{"formula": "rhombohedral B2CrO6Y", "sg": "R-3", "xc": "PBEsol, on the structure from r²SCAN+U", "electronic permittivity in PBEsol": 4.22}
{"formula": "Sr2ScPt4Ge3", "sg": "P-4m2", "xc": "r2SCAN meta-GGA", "field gradient Vzz (Sr) [×10²¹ V/m²]": 2.87, "field gradient's asymmetry (Sr)": 0.01, "quadrupole coupling size (Sr) [MHz]": 21.2, "highest NQR line (Sr) [MHz]": 3.53, "field gradient Vzz (Sc) [×10²¹ V/m²]": 2.31, "field gradient's asymmetry (Sc)": 0.00}
{"formula": "orthorhombic Fe2MoP12", "sg": "Pbcn", "xc": "r2SCAN meta-GGA", "bulk modulus [GPa]": 155}
{"formula": "titanium nitride (100)/bismuth oxyiodide monolayer contact", "xc": "r²SCAN+rVV10 with HSE06 band edges", "remark": "this method failed a lab check: a barrier's change between two contacts, against spectra", "hole barrier [eV]": 2.84}
{"formula": "monoclinic Ag4CuF7", "sg": "C2/m", "xc": "r2SCAN meta-GGA", "remark": "has imaginary modes; may be too low, without LO-TO splitting", "highest phonon frequency [cm-1]": 551}
{"formula": "tetragonal Li5NaO3", "sg": "P4/nmm", "xc": "evGW0", "calculated band gap [eV]": 7.96}
{"formula": "Nb2PtGa", "sg": "Pmmm", "xc": "r2SCAN meta-GGA", "interband ε2 (0.5 eV)": 74, "interband ε2 (0.75 eV)": 38, "interband ε2 (1 eV)": 30, "interband ε2 (1.25 eV)": 23, "interband ε2 (1.5 eV)": 23, "interband ε2 (2 eV)": 26}
{"formula": "MgSO4", "sg": "Pnma", "xc": "r²SCAN shifted to the HSE06 gap", "refractive index at long wavelengths": 1.58, "electronic permittivity": 2.49, "refractive index at 589 nm": 1.59, "birefringence at long wavelengths": 0.021, "birefringence at 589 nm": 0.022, "Abbe number": 91, "experiment": "MgSO4 (phase not stated): refractive index 1.56 (293 K)"}
{"formula": "MgZn5S3Se3", "sg": "Cm", "xc": "MACE-MPA-0 (machine-learned potential)", "energy of formation [eV per atom]": -0.85}
{"formula": "Li2Ca", "sg": "Fd-3m", "case": "(111) surface, ending in half a plane of Ca over Li and, on the other side, ending in half a plane of Ca over 3 Li", "xc": "r2SCAN meta-GGA", "mean surface energy [J/m²]": 0.58, "mean tensile surface stress averaged over directions [N/m]": 0.2}
{"formula": "cubic Br6Rb2Ta", "sg": "Fm-3m", "xc": "r²SCAN+rVV10", "volume [Å³ per atom]": 32.0}
{"formula": "Fr2CoMnS4", "sg": "Fddd", "xc": "r²SCAN+rVV10", "volume [Å³ per atom]": 29.4}